crystal; symmetry; method; result
Ag1 Cs5 F6; No. 12; r2SCAN with spin–orbit coupling; "valence spin splitting 0.00 meV; valence spin splitting coefficient α 0.00 eV Å; conduction spin splitting 0.00 meV; conduction spin splitting coefficient α 0.00 eV Å"
K2 S11 Sn2 Y4; No. 130; r2SCAN with spin–orbit coupling; "valence spin splitting 0.00 meV; valence spin splitting coefficient α 0.00 eV Å; conduction spin splitting 0.00 meV; conduction spin splitting coefficient α 0.00 eV Å"
Ca3 Li1 O6 Sb1; No. 167; r2SCAN with spin–orbit coupling; "valence spin splitting 0.00 meV; valence spin splitting coefficient α 0.00 eV Å; conduction spin splitting 0.00 meV; conduction spin splitting coefficient α 0.00 eV Å"
KAc2NbO6; C2/m; r2SCAN with spin–orbit coupling; "valence spin splitting 0.00 meV; valence spin splitting coefficient α 0.00 eV Å; conduction spin splitting 0.00 meV; conduction spin splitting coefficient α 0.00 eV Å"
Ag1 Hf3 K3 S8; No. 166; r2SCAN with spin–orbit coupling; "valence spin splitting 0.00 meV; valence spin splitting coefficient α 0.00 eV Å; conduction split off energy 0.062 eV; conduction spin splitting 0.00 meV; conduction spin splitting coefficient α 0.00 eV Å"
CaCu2Si8O20; P-421c; r2SCAN with spin–orbit coupling; "valence spin splitting 0.00 meV; conduction spin splitting 0.00 meV"
Sr2LaGaSe5; Cmc21; r2SCAN with spin–orbit coupling; "valence spin splitting 0.00 meV; valence spin splitting coefficient α 0.14 eV Å; conduction spin splitting 0.00 meV; conduction spin splitting coefficient α 0.16 eV Å"
NaPbF3; R3c; r2SCAN with spin–orbit coupling; "valence spin splitting 3 meV; conduction spin splitting 52 meV; conduction spin splitting coefficient α 0.41 eV Å"
C6H8BaN6O8; No. 2; r2SCAN with spin–orbit coupling; "valence spin splitting 0.00 meV; valence spin splitting coefficient α 0.00 eV Å; conduction spin splitting 0.00 meV; conduction spin splitting coefficient α 0.00 eV Å"
BaGa2O4; P63; r2SCAN with spin–orbit coupling; "valence spin splitting 0.00 meV; conduction spin splitting 0.00 meV"
Tl3Mg2SbS6; C2/m; r2SCAN with spin–orbit coupling; "valence spin splitting 0.00 meV; valence spin splitting coefficient α 0.00 eV Å; conduction spin splitting 0.00 meV; conduction spin splitting coefficient α 0.00 eV Å"
C8H12Cl2O4; No. 14; r2SCAN with spin–orbit coupling; "valence spin splitting 0.00 meV; valence spin splitting coefficient α 0.00 eV Å; conduction spin splitting 0.00 meV; conduction spin splitting coefficient α 0.00 eV Å"
C5H5BF4KNO; No. 57; r2SCAN with spin–orbit coupling; "valence spin splitting 0.00 meV; valence spin splitting coefficient α 0.00 eV Å; conduction spin splitting 0.00 meV; conduction spin splitting coefficient α 0.00 eV Å"
Sr3PtP2; Pnma; r2SCAN with spin–orbit coupling; "valence spin splitting 0.00 meV; valence spin splitting coefficient α 0.00 eV Å; conduction spin splitting 0.00 meV; conduction spin splitting coefficient α 0.00 eV Å"
C8H12N2O3; No. 2; r2SCAN with spin–orbit coupling; "valence spin splitting 0.00 meV; valence spin splitting coefficient α 0.00 eV Å; conduction spin splitting 0.00 meV; conduction spin splitting coefficient α 0.00 eV Å"
YAgP2S6; P-31c; r2SCAN with spin–orbit coupling; "valence spin splitting 0.00 meV; valence spin splitting coefficient α 0.00 eV Å; conduction spin splitting 0.00 meV; conduction spin splitting coefficient α 0.00 eV Å"
Li2BeGeO4; I-4; r2SCAN with spin–orbit coupling; "valence spin splitting 0.00 meV; conduction spin splitting 0.00 meV"
10H-ZnS; No. 186; r2SCAN with spin–orbit coupling; "valence spin splitting 0.00 meV; conduction spin splitting 0.00 meV"
Al1 H6 Li3; No. 14; r2SCAN with spin–orbit coupling; "valence spin splitting 0.00 meV; valence spin splitting coefficient α 0.00 eV Å; conduction spin splitting 0.00 meV; conduction spin splitting coefficient α 0.00 eV Å"
Nb2RhIrSn2; Pm; r2SCAN with spin–orbit coupling; "valence spin splitting 0.00 meV; valence spin splitting coefficient α 0.13 eV Å; conduction spin splitting 0.00 meV"
C5H11Cl2O3V; No. 2; r2SCAN with spin–orbit coupling; "valence spin splitting 0.00 meV; valence spin splitting coefficient α 0.00 eV Å; conduction spin splitting 0.00 meV; conduction spin splitting coefficient α 0.00 eV Å"
Ag2 Ce1 F8 Zn1; No. 2; r2SCAN with spin–orbit coupling; "valence spin splitting 0.00 meV; valence spin splitting coefficient α 0.00 eV Å; conduction spin splitting 0.00 meV; conduction spin splitting coefficient α 0.00 eV Å"
C2H5Li2NO6S; No. 33; r2SCAN with spin–orbit coupling; "valence spin splitting 0.00 meV; conduction spin splitting 0.00 meV"
Br5 Cs2 F1 Sn1; No. 107; r2SCAN with spin–orbit coupling; "valence spin splitting 0.00 meV; conduction spin splitting 0.00 meV"